First-principles data

Calculations on Rb₂MoF₆ [P3̄m1] with HSE12s (remark: doubtful: the cells may be in different spin or electronic states, so their differences needn't come from the stated change) yield a max. atomic spin moment m_s of 1.757 μ_B.
Calculations on FeCuC₅N₆O [I4mm] (-0.8% biaxial strain in the (110) plane) with DFT-PBEsol yield a max. atomic spin moment m_s of 0.625 μ_B, an E_strain of 1.013 meV per atom and a half-trace of the in-plane stress tensor (compression negative) of -0.845 GPa.
With rMS-RPBEl, we obtain for RbFeO6I [P312] a max. atomic spin moment m_s of 1.706 μ_B.
Calculations on VBrCl [P3m1] with mTASK (remark: not the ground state) yield a max. atomic spin moment m_s of 2.826 μ_B.
Calculations on HoSCl [Pmmn] with rev-vdW-DF2 yield a max. atomic spin moment m_s of 3.757 μ_B.
Calculations on manganese diselenide (MnSe₂) [P3̄m1] (spins parallel) with DFT (LDA) yield a max. atomic spin moment m_s of 2.640 μ_B. As measured, MnSe2 (pyrite, Pa-3) has an ordered moment of 5 μB (for Mn).
Calculations on MnTi3O8 [R-3m] with rev-vdW-DF2 yield a max. atomic spin moment m_s of 2.708 μ_B and a 50th-percentile optical transition energy of 5.106 eV.
With DFT (r2SCAN), we obtain for the neutral V_O defect (next to 1 Mo) in Sr₄MoAlO₈ [Cmmm] (28-atom cell) (remark: doubtful: differences from other cells or methods may come from unequal k-meshes, smearings or other settings) a max. atomic spin moment m_s of 1.197 μ_B.
With mBEEF, we obtain for Sb substituting for Ti in AgCrTiS4 [I212121] (1 in 4) a max. atomic spin moment m_s of 3.020 μ_B.
With r2SCAN+SOC, we obtain for the Li₃SbNi₂O₆ (010) surface [C2/m] (4.5 Å film) a max. atomic spin moment m_s of 1.613 μ_B and a largest single-atom μ_orb (magnitude) of 0.085 μ_B.
With DFT (LDA), we obtain for Cs₂CuMnI₅Cl [Fmm2] (spins up-up-down) a max. atomic spin moment m_s of 3.755 μ_B and a ΔE vs. the calculation with initially parallel spins of 3.010 meV per Mn atom.
Calculations on Sr₂CrTaO₆ [I4/m] with TASK (remark: not the ground state) yield a max. atomic spin moment m_s of 2.966 μ_B and a 50th-percentile optical transition energy of 8.033 eV.
With r2SCAN+rVV10, we obtain for the LiRaFeF₆ (112̄0) surface [P312] (5.3 Å film) a max. atomic spin moment m_s of 4.089 μ_B.
Calculations on iron(II) bromide (FeBr₂) [C2/m] with EV93 (remark: not the ground state) yield a max. atomic spin moment m_s of 3.506 μ_B. In experiments on FeBr2 (CdI2 type, P-3m1), the ordered moment is 4.4 μB (for Fe, extrapolated to 0 K).
With DFT (LDA), we obtain for CaMnSi₂O₆ [R3̄] (-2% uniaxial strain along [11-20]) a max. atomic spin moment m_s of 4.553 μ_B.
Calculations on neutral interstitial vanadium in CsVI₃ [P6₃/mmc] (30-atom cell) with DFT (r2SCAN) (remark: not the ground state; doubtful: two programs disagree under PBEsol) yield a max. atomic spin moment m_s of 2.805 μ_B.